Calculations on RhAuSn₃ (space group R3m) with r²SCAN yield a cell volume V (hexagonal axes) of 339.8 Å³, a number of formula units Z of 3 and a volume per atom of 22.65 Å³.

Calculations on ordered Ge₀.₂Si₀.₈C (space group R3m) with LDA yield a cell volume V (hexagonal axes) of 315.1 Å³ and a number of atoms in the cell of 30.